DFT results

r2SCAN+rVV10 with HSE06 band edges gives Ag (111) on top of GeO2 (110) (rutile structure) a Schottky barrier height for electrons of 0.28 eV. r2SCAN predicts that Mn2Pd8S (space group P4/mmm) has a compression modulus of 159 GPa. r2SCAN predicts that Ag2 Ga2 S3 Te1 (space group C2) has an elastic constant C11 of 79.9 GPa, an elastic constant C12 of 48.2 GPa, an elastic constant C13 of 45.6 GPa, an elastic constant C22 of 72.4 GPa, an elastic constant C23 of 51.0 GPa and an elastic constant C33 of 92.5 GPa. r2SCAN gives Co1 Ni1 Sb1 (space group P4/nmm) a magnitude of the Co spin magnetic moment with spin-orbit coupling of 1.82 Bohr magnetons.